formula	space group	system	theory	remark	result
In6Ga7	R-3m	-	r2SCAN	-	optical absorption per unit volume of a small spherical particle in water between 400 and 700 nm 2.6 μm²/μm³; optical absorption per unit volume of a small spherical particle in water between 700 and 1350 nm 0.67 μm²/μm³
Ca5P8	C2/m	-	vdW-DF3-opt2	-	calculated width of the largest electronic gap close to EF 1.012 eV; calculated energy of the lowest unoccupied state relative to the highest occupied state 1.012 eV
holmium pentaphosphide	P21/m	-	HSE06	-	intrinsic Seebeck coefficient at 300 K with DOS scattering -360 uV/K; intrinsic Seebeck coefficient at 600 K with DOS scattering -348 uV/K; intrinsic Seebeck coefficient at 900 K with DOS scattering -318 uV/K
TiBi2SrO6	R3	-	r2SCAN	-	EFG Vzz (Sr) 7.83 ×10²¹ V/m²; asymmetry parameter η of the Sr EFG tensor 0.00; absolute value of the nuclear quadrupole coupling constant of strontium 57.8 MHz; highest ν_NQR(Sr) 9.63 MHz; EFG Vzz (Ti) 2.97 ×10²¹ V/m²; asymmetry parameter η of the Ti EFG tensor 0.00
Mo4S3SeTe4	P3m1	(0001)-plane biaxial strain: +1.6%	r2SCAN+rVV10	-	softest optical mode frequency at q = 0 (negative if unstable) 15.55 cm-1
AlGa5Mo12Ta6B24	Pmmm	-	r2SCAN	-	K0 270 GPa
MgZnSSe	R3m	+3% biaxial strain in the (10-10) plane, other dimensions held	HSEsol	-	calculated lowest direct band-gap energy E_dir 2.298 eV
PbMgLi2	Fm-3m	-	r2SCAN+rVV10	-	E_form -0.30 eV atom⁻¹
In2SrGeSi	P3m1	-	r2SCAN	-	unscreened free-carrier plasma energy ħω_p 1.66 eV; minimum unscreened plasma energy over polarizations 1.21 eV; energy of the lowest-lying plasmon 12.55 eV; total solar absorptance of an opaque surface 52 %; luminous transmittance T_lum for a 10 nm thin film 18 %; hyperbolic spectral bandwidth Δ(ħω) 0.00 eV
Zr3Sc5LiN9	Fmm2	-	r2SCAN	-	r2SCAN resistivity of a square wire of width 8 nm at 300 K, including any spin-orbit correction 34.8 μΩ·cm; Drude momentum relaxation time of electrons at 300 K in r2SCAN, with any spin-orbit coupling correction included 21.6 fs; phonon-limited resistivity at 77 K from the Ziman formula (r2SCAN, including any spin-orbit correction) 0.75 μΩ·cm; unscreened plasma frequency (r2SCAN, spin-orbit corrected where applicable) 3.38 eV; phonon-limited temperature coefficient of resistivity α (300 K) 0.525 % per K; r2SCAN electrical resistivity anisotropy ratio (max/min, including any SOC correction) 1.35
Hf2RuTiO8	Cmmm	-	MACE-MPA-0 (machine-learned potential)	without LO-TO splitting	maximum zone-center phonon frequency (no LO-TO splitting) 711 cm-1
ThCr2Si2-type Ni2BaAs2	-	-	r2SCAN	-	optical absorption per unit volume of a small spherical particle in water between 400 and 700 nm 24 μm²/μm³; optical absorption per unit volume of a small spherical particle in water between 700 and 1350 nm 13 μm²/μm³
Zn11NiTb	C2/m	-	r2SCAN, harmonic	-	phonon cutoff frequency from r2SCAN 292 cm-1; lowest wavenumber of the cell-doubling phonons calculated with r2SCAN (negative if imaginary) 35 cm-1; upper bound over lower bound of the lowest forbidden phonon frequency range (DFT-r2SCAN, 1 if there is none) 1; harmonic ρc_v(298 K) from r2SCAN 2.699 MJ/(m³·K)
ZnBeTe2	I-42d	-	HSEsol	-	net magnetization 0.00 μ_B/atom
Au6Pd4Ni	C2/m	double counting: fixed, bands: r2scan, kelvin: 600	r2SCAN+DMFT at 600 K with a fixed double counting	-	magnetic-ion contribution to the states at the poorer edge of the DMFT gap (0 if there is no gap or a wide band sets it) 0.00 %
Pt3ZrS8	P-3m1	-	rev-vdW-DF2	-	CBM effective mass 0.61 m₀
Hf5Ge4	Pnma	-	r2SCAN	-	stiffness coefficient c11 241 GPa; stiffness coefficient c12 73.6 GPa; stiffness coefficient c13 75.1 GPa; stiffness coefficient c22 276 GPa; stiffness coefficient c23 87.1 GPa; stiffness coefficient c33 252 GPa
LaPd6Si6	Ibam	-	r2SCAN	-	L* value 76; colour parameter a* -1; CIE b* 2; C* value in CIELAB color space 2
BaOsFeO6	P312	-	PBEsol	doubtful: the run may have ended in a false, metastable or unconverged electronic or spin state	net magnetization 0.00 μ_B/atom
ZrPdIn2	-	(001) film, about 10 Å thick (on the ordered crystal's own axes), with Ga for the outermost In	HSE06	-	workfunction 4.19 eV
Pu3HgCs2O12	C2/m	-	r2SCAN	-	NV (300 K) 1.1e+20 per cm³; valence-band separation Ev1 − Ev2 within the VBM spin channel 0.36 eV; energy spacing ΔE between the α- and β-spin valence-band tops 0.52 eV
Be2BaSi2O7	Pmn21	T = 300 K	r2SCAN	-	κph 5.8 W/(m K); isotope-pure lattice thermal conductivity (LTC) 5.9 W/(m K); lattice thermal conductivity at a grain size of 100 nm 4.0 W/(m K); thermal diffusivity α (lattice only) 2.6 mm²/s; CV per unit volume 2.27 MJ/(m³ K); heat-capacity-weighted anharmonic linewidth-to-frequency ratio in percent 1.1
CuBe5	F-43m	in the unit cell of Be5Pd	HSE06	-	calculated energy band gap 0.00 eV
Tl2MnCl4	P21/m	-	r2SCAN+U+rVV10	-	Weiss constant θ -4.8 K